DFT results

[r2SCAN] Be2TeSe (space group P-4m2): isochoric heat capacity (50 K) = 19.6 J/(mol K), isochoric heat capacity (100 K) = 40.8 J/(mol K), isochoric heat capacity (200 K) = 67.6 J/(mol K), isochoric heat capacity (298 K) = 81.6 J/(mol K), isochoric heat capacity (600 K) = 94.4 J/(mol K), isochoric heat capacity (1000 K) = 97.6 J/(mol K)
[r2SCAN+rVV10] ordered InAs0.5P0.5 (space group P-4m2): isochoric heat capacity (50 K) = 16.4 J/(mol K), isochoric heat capacity (100 K) = 30.2 J/(mol K), isochoric heat capacity (200 K) = 42.6 J/(mol K), isochoric heat capacity (298 K) = 46.2 J/(mol K), isochoric heat capacity (600 K) = 49.0 J/(mol K), isochoric heat capacity (1000 K) = 49.6 J/(mol K)
[r2SCAN+rVV10] yttrium aluminum selenide (YAlSe3) (space group Cmc2_1): isochoric heat capacity (50 K) = 41.5 J/(mol K), isochoric heat capacity (100 K) = 78.5 J/(mol K), isochoric heat capacity (200 K) = 107.0 J/(mol K), isochoric heat capacity (298 K) = 116.0 J/(mol K), isochoric heat capacity (600 K) = 122.5 J/(mol K), isochoric heat capacity (1000 K) = 124.0 J/(mol K)
[r2SCAN] LaScGe2O7 (space group C2): isochoric heat capacity (50 K) = 33 J/(mol K), isochoric heat capacity (100 K) = 89 J/(mol K), isochoric heat capacity (200 K) = 164 J/(mol K), isochoric heat capacity (298 K) = 205 J/(mol K), isochoric heat capacity (600 K) = 251 J/(mol K), isochoric heat capacity (1000 K) = 265 J/(mol K)
[r2SCAN] KScO2 (space group R-3m): isochoric heat capacity (50 K) = 9.2 J/(mol K), isochoric heat capacity (100 K) = 33.6 J/(mol K), isochoric heat capacity (200 K) = 67.2 J/(mol K), isochoric heat capacity (298 K) = 82.0 J/(mol K), isochoric heat capacity (600 K) = 94.8 J/(mol K), isochoric heat capacity (1000 K) = 98.0 J/(mol K)
[r2SCAN] NaYS2 (sodium yttrium sulfide) (space group R-3m): isochoric heat capacity (50 K) = 21.2 J/(mol K), isochoric heat capacity (100 K) = 57.2 J/(mol K), isochoric heat capacity (200 K) = 84.8 J/(mol K), isochoric heat capacity (298 K) = 92.8 J/(mol K), isochoric heat capacity (600 K) = 98.0 J/(mol K), isochoric heat capacity (1000 K) = 99.2 J/(mol K)
[r2SCAN] barium zinc nitride (Ba2ZnN2) (space group I4/mmm): isochoric heat capacity (50 K) = 44.0 J/(mol K), isochoric heat capacity (100 K) = 77.5 J/(mol K), isochoric heat capacity (200 K) = 101.0 J/(mol K), isochoric heat capacity (298 K) = 110.5 J/(mol K), isochoric heat capacity (600 K) = 120.5 J/(mol K), isochoric heat capacity (1000 K) = 123.0 J/(mol K)
[r2SCAN+rVV10] cesium bismuth selenide (Cs3BiSe3) (space group P2_13): isochoric heat capacity (50 K) = 115.5 J/(mol K), isochoric heat capacity (100 K) = 152.6 J/(mol K), isochoric heat capacity (200 K) = 168.0 J/(mol K), isochoric heat capacity (298 K) = 171.5 J/(mol K), isochoric heat capacity (600 K) = 173.6 J/(mol K), isochoric heat capacity (1000 K) = 174.3 J/(mol K)
[r2SCAN+rVV10] cotunnite-type PbBr2 (space group Pnma): isochoric heat capacity (50 K) = 48.0 J/(mol K), isochoric heat capacity (100 K) = 65.7 J/(mol K), isochoric heat capacity (200 K) = 72.3 J/(mol K), isochoric heat capacity (298 K) = 73.8 J/(mol K), isochoric heat capacity (600 K) = 74.4 J/(mol K), isochoric heat capacity (1000 K) = 74.7 J/(mol K) [lab value: heat capacity 80.12 J/(mol K) (298 K)]
[r2SCAN] Yb-Cu-Bi compound YbCuBi (space group P6_3mc): isochoric heat capacity (50 K) = 43.8 J/(mol K), isochoric heat capacity (100 K) = 63.9 J/(mol K), isochoric heat capacity (200 K) = 71.7 J/(mol K), isochoric heat capacity (298 K) = 73.5 J/(mol K), isochoric heat capacity (600 K) = 74.4 J/(mol K), isochoric heat capacity (1000 K) = 74.7 J/(mol K)
[r2SCAN] pyrochlore praseodymium stannate (Pr2Sn2O7): isochoric heat capacity (50 K) = 34 J/(mol K), isochoric heat capacity (100 K) = 92 J/(mol K), isochoric heat capacity (200 K) = 174 J/(mol K), isochoric heat capacity (298 K) = 216 J/(mol K), isochoric heat capacity (600 K) = 256 J/(mol K), isochoric heat capacity (1000 K) = 267 J/(mol K)
[r2SCAN] CaAgF3 (space group Pnma): isochoric heat capacity (50 K) = 37.5 J/(mol K), isochoric heat capacity (100 K) = 70.0 J/(mol K), isochoric heat capacity (200 K) = 102.0 J/(mol K), isochoric heat capacity (298 K) = 113.0 J/(mol K), isochoric heat capacity (600 K) = 121.5 J/(mol K), isochoric heat capacity (1000 K) = 123.5 J/(mol K)
[r2SCAN] calcium gallium niobium oxide (Ca2GaNbO6) (space group P2_1/c): isochoric heat capacity (50 K) = 21 J/(mol K), isochoric heat capacity (100 K) = 76 J/(mol K), isochoric heat capacity (200 K) = 156 J/(mol K), isochoric heat capacity (298 K) = 195 J/(mol K), isochoric heat capacity (600 K) = 233 J/(mol K), isochoric heat capacity (1000 K) = 243 J/(mol K)
[r2SCAN] Ru-Zr-Sn compound Ru2ZrSn (space group Fm-3m): isochoric heat capacity (50 K) = 20.0 J/(mol K), isochoric heat capacity (100 K) = 60.0 J/(mol K), isochoric heat capacity (200 K) = 86.8 J/(mol K), isochoric heat capacity (298 K) = 93.6 J/(mol K), isochoric heat capacity (600 K) = 98.4 J/(mol K), isochoric heat capacity (1000 K) = 99.2 J/(mol K)
[r2SCAN] Ca2LaNbO6 (space group Pc): isochoric heat capacity (50 K) = 34 J/(mol K), isochoric heat capacity (100 K) = 90 J/(mol K), isochoric heat capacity (200 K) = 165 J/(mol K), isochoric heat capacity (298 K) = 201 J/(mol K), isochoric heat capacity (600 K) = 235 J/(mol K), isochoric heat capacity (1000 K) = 244 J/(mol K)
[r2SCAN] GeO2 (germanium(IV) oxide) (space group Pna2_1): isochoric heat capacity (50 K) = 10.2 J/(mol K), isochoric heat capacity (100 K) = 23.4 J/(mol K), isochoric heat capacity (200 K) = 41.1 J/(mol K), isochoric heat capacity (298 K) = 52.2 J/(mol K), isochoric heat capacity (600 K) = 66.6 J/(mol K), isochoric heat capacity (1000 K) = 71.7 J/(mol K) [lab value: GeO2 (phase not stated): heat capacity 52.1 J/(mol K) (298 K)]